Calculated properties

When tetragonal CaYNi4Si4 (P4/mmm) is calculated with DFT (r2SCAN), the colour CIELAB (L*) is 71, the colour CIELAB (a*) is 7, the colour CIELAB (b*) is 4 and the colour CIELAB (C*) is 8.
We ran DFT (r2SCAN) on orthorhombic Ca3Ni3Zn (Cmcm) and found that its colour CIELAB (L*) is 77, its colour CIELAB (a*) is 1, its colour CIELAB (b*) is 0.00 and its colour CIELAB (C*) is 1.
We ran r2SCAN+rVV10 on trigonal La2YBi3 (P-3m1) and found that its colour CIELAB (L*) is 69, its colour CIELAB (a*) is 0.00, its colour CIELAB (b*) is -1 and its colour CIELAB (C*) is 1.
We ran DFT (r2SCAN) on orthorhombic In3Ga9Al2 (Immm) and found that its colour CIELAB (L*) is 95, its colour CIELAB (a*) is 0.00, its colour CIELAB (b*) is 0.00 and its colour CIELAB (C*) is 0.00.
When hexagonal LaPd5 (P6/mmm) is calculated with DFT (r2SCAN), the colour CIELAB (L*) is 81, the colour CIELAB (a*) is -2, the colour CIELAB (b*) is 2 and the colour CIELAB (C*) is 3.
When orthorhombic Y3Ni3Cu (Cmcm) is calculated with DFT (r2SCAN), the colour CIELAB (L*) is 79, the colour CIELAB (a*) is 1, the colour CIELAB (b*) is -1 and the colour CIELAB (C*) is 1.
We ran DFT (r2SCAN) on monoclinic NiTi2S4 (Cm) and found that its colour CIELAB (L*) is 69, its colour CIELAB (a*) is 4, its colour CIELAB (b*) is -3 and its colour CIELAB (C*) is 5.
We ran DFT (r2SCAN) on orthorhombic La2PdCu3 (Fmmm) and found that its colour CIELAB (L*) is 73, its colour CIELAB (a*) is 5, its colour CIELAB (b*) is -5 and its colour CIELAB (C*) is 7.
When tetragonal SrMg2ZnSi (I4mm) is calculated with DFT (r2SCAN), the colour CIELAB (L*) is 81, the colour CIELAB (a*) is 0.00, the colour CIELAB (b*) is 7 and the colour CIELAB (C*) is 7.
When La5Sn3Br (P63/mcm) is calculated with DFT (r2SCAN), the colour CIELAB (L*) is 73, the colour CIELAB (a*) is -4, the colour CIELAB (b*) is 3 and the colour CIELAB (C*) is 5.
We ran DFT (r2SCAN) on La2NiIrGe4 (Amm2) and found that its colour CIELAB (L*) is 73, its colour CIELAB (a*) is 2, its colour CIELAB (b*) is 4 and its colour CIELAB (C*) is 5.
When tetragonal ScRh4ZnIn2 (P4/mmm) is calculated with DFT (r2SCAN), the colour CIELAB (L*) is 77, the colour CIELAB (a*) is 1, the colour CIELAB (b*) is 3 and the colour CIELAB (C*) is 3.
When ThReB4 (Cmmm) is calculated with DFT (r2SCAN), the colour CIELAB (L*) is 70, the colour CIELAB (a*) is 2, the colour CIELAB (b*) is -1 and the colour CIELAB (C*) is 2.
When rhombohedral MgAg4Al2 (R-3m) is calculated with DFT (r2SCAN), the colour CIELAB (L*) is 86, the colour CIELAB (a*) is 1, the colour CIELAB (b*) is -1 and the colour CIELAB (C*) is 1.
We ran DFT (r2SCAN) on orthorhombic PdCu5Al2 (Pbam) and found that its colour CIELAB (L*) is 80, its colour CIELAB (b*) is 12 and its colour CIELAB (C*) is 15.
We ran DFT (r2SCAN) on Ti4IrAl (C2/m) and found that its colour CIELAB (L*) is 81, its colour CIELAB (a*) is -2, its colour CIELAB (b*) is 6 and its colour CIELAB (C*) is 7.